Simulation summary

Ga<sub>5</sub>AlN<sub>6</sub> (P31m, #157) by MACE-MPA-0 (machine-learned potential) → unit cell volume 138.2 Å³, number of atoms in the cell 12
MgZn<sub>4</sub>S<sub>3</sub>Se<sub>2</sub> (I-4m2, #119) by PET-MAD-S 1.6 (machine-learned potential) → unit cell volume 428.2 Å³, number of formula units Z 2, volume per atom 21.41 Å³
InB<sub>6</sub>As<sub>3</sub>Sb<sub>4</sub> (R3m, #160) by MACE-MPA-0 (machine-learned potential) → unit cell volume (hexagonal axes, 42 atoms) 789.4 Å³
K<sub>2</sub>CuVSe<sub>4</sub> (Fddd, #70) by DFT (PBE) → unit cell volume 1844 Å³, number of atoms in the cell 64, volume per atom 28.82 Å³
HfTiAuCu (P4mm) by DFT (r2SCAN) → unit cell volume 66.89 Å³, number of atoms in the cell 4
Al3B2P3O12(PO4)2 (I-4) by DFT (r2SCAN) → unit cell volume 763.2 Å³, number of formula units Z 2
ScYO<sub>3</sub> (P3m1, #156) by SevenNet-0 (machine-learned potential) → unit cell volume (Z = 1) 63.48 Å³
Pb<sub>2</sub>TiSnO<sub>6</sub> (P4/mmm, #123) by DFT (PBE) → unit cell volume (10 atoms) 132.9 Å³
YbFeRuP<sub>2</sub> (I-4m2, #119) by DFT (r2SCAN) → unit cell volume 146.8 Å³, number of atoms in the cell 10
MoRuGe4 (Cm) by hybrid DFT (HSE06) → unit cell volume (Z = 2) 190.9 Å³, volume per atom 15.91 Å³
CH<sub>4</sub>N<sub>2</sub>Se (P2<sub>1</sub>/c, #14) by HSE06+D3 → unit cell volume (Z = 4) 417.6 Å³
ε-Ag<sub>3</sub>Sn (Pmmn, #59) by DFT (r2SCAN) → unit cell volume 150.6 Å³, number of atoms in the cell 8
NaSbO<sub>2</sub> (C2/c, #15) by vdW-DF2 → unit cell volume 262.6 Å³, number of formula units Z 4
Mg<sub>3</sub>IrAu<sub>2</sub> (P4/mmm, #123) by DFT-LDA → unit cell volume 95.13 Å³, number of formula units Z 1
Sc<sub>3</sub>In (Pm-3m, #221) by DFT (r2SCAN) → unit cell volume (4 atoms) 92.64 Å³
BaCu2GeS4 (P3121) by DFT (r2SCAN) → unit cell volume (Z = 3) 519.1 Å³
PdCdIn4 (P4/mmm) by DFT (PBEsol) → unit cell volume 142.8 Å³, number of atoms in the cell 6
SrFePuO<sub>5</sub> (C2/c, #15) by r2SCAN+U → unit cell volume (Z = 4) 489.3 Å³, volume per atom 15.29 Å³
PaO2 (Fm-3m) by DFT (r2SCAN) → unit cell volume 160.8 Å³, number of atoms in the cell 12
MgZn3O4 (P-43m) by DFT (PBEsol) → unit cell volume 94.35 Å³, number of formula units Z 1
Co<sub>2</sub>AuCuSn<sub>4</sub> (P-3m1, #164) by AM05 → unit cell volume (8 atoms) 144.1 Å³, volume per atom 18.01 Å³
K<sub>2</sub>PbF<sub>6</sub> (Fm-3m, #225) by DFT (r2SCAN) → unit cell volume 618.7 Å³, number of atoms in the cell 36, volume per atom 17.18 Å³
Ba<sub>2</sub>As (Fm-3m, #225) by TM → unit cell volume (Z = 4) 470.5 Å³
Ta<sub>3</sub>WS<sub>8</sub> (Imm2, #44) by r2SCAN+rVV10 → unit cell volume (24 atoms) 457.7 Å³
LiScAuAl (F-43m) by DFT (r2SCAN) → unit cell volume (16 atoms) 262.3 Å³
YGaSn (P-62m) by DFT-LDA → unit cell volume (Z = 3) 196.1 Å³, volume per atom 21.79 Å³
BaPtSn<sub>2</sub>Si (I4mm, #107) by LDA+U → unit cell volume 232.8 Å³, number of atoms in the cell 10
Nb<sub>2</sub>ZrN<sub>3</sub> (P-3m1, #164) by DFT (PBE) → unit cell volume (Z = 2) 132.9 Å³
SnZrI<sub>5</sub>Cl (P1, #1) by CAM-B3LYP (remark: doubtful: this method may have relaxed the cell to another structure than the given one) → unit cell volume (8 atoms) 358.8 Å³, volume per atom 44.85 Å³
LiAc<sub>2</sub>NpS<sub>6</sub> (P2<sub>1</sub>/c, #14) by DFT (r2SCAN) → unit cell volume 494.8 Å³, number of formula units Z 2
RaEu<sub>2</sub>PdO<sub>5</sub> (P4/mbm, #127) by DFT (r2SCAN) → unit cell volume 267.1 Å³, number of formula units Z 2
ScInAl (P-6m2, #187) by DFT (PBEsol) → unit cell volume 59.68 Å³, number of formula units Z 1